Calculated properties

At the the study of a defect (r2SCAN, along one configuration coordinate) level, a Ni-for-Cu substitution in Ag2CuPO4 (P1) shows a defect's Huang-Rhys factor of 18.8 and a room-temperature width of the acceptor's emission band of 0.45 eV.